{"compound": "Y2AuZn", "space_group": "P4/mmm, No. 123", "method": "r2SCAN", "E_above_hull [meV per atom]": 17, "cohesion energy [eV atom⁻¹]": 3.94, "electronic density of states at the Fermi level N(E_F) [per eV per atom]": 0.53, "γ_bare [mJ/(mol K²)]": 4.96, "calculated density [g/cm^3]": 8.01, "energy of formation including the spin-orbit interaction [eV atom⁻¹]": -0.675}
{"compound": "La2Ni3IrGe4", "space_group": "P4mm, No. 99", "method": "r2SCAN", "E_above_hull [meV per atom]": 37, "cohesion energy [eV atom⁻¹]": 5.17, "electronic density of states at the Fermi level N(E_F) [per eV per atom]": 0.59, "γ_bare [mJ/(mol K²)]": 14.0, "calculated density [g/cm^3]": 8.83, "energy of formation including the spin-orbit interaction [eV atom⁻¹]": -0.723}
{"compound": "ScTi2Zn9", "space_group": "R-3m, No. 166", "method": "r2SCAN", "E_above_hull [meV per atom]": 12, "cohesion energy [eV atom⁻¹]": 2.49, "electronic density of states at the Fermi level N(E_F) [per eV per atom]": 0.33, "γ_bare [mJ/(mol K²)]": 9.4, "calculated density [g/cm^3]": 6.66}
{"compound": "TiIr", "space_group": "Amm2", "method": "r2SCAN", "E_above_hull [meV per atom]": 33, "cohesion energy [eV atom⁻¹]": 6.83, "electronic density of states at the Fermi level N(E_F) [per eV per atom]": 0.83, "γ_bare [mJ/(mol K²)]": 3.94, "calculated density [g/cm^3]": 13.34, "energy of formation including the spin-orbit interaction [eV atom⁻¹]": -0.919}